Calculations on a 2D sheet of zinc metastannate (2L, θ = 0°, O aligned over a deeper O atom) with MACE-MPA-0+D3(BJ) (machine-learned potential) yield a binding energy of the two layers of 0.463 J/m².
With DFT-LDA, we obtain for a 2D sheet of gallium selenide (2L, θ = 0°, Se aligned over a deeper Se atom) a binding energy of the two layers of 0.142 J/m².
Calculations on a 2D sheet of Sb2S2Te (bilayer, parallel stacking, S over Te) with r2SCAN+rVV10 yield a binding energy of the two layers of 0.291 J/m².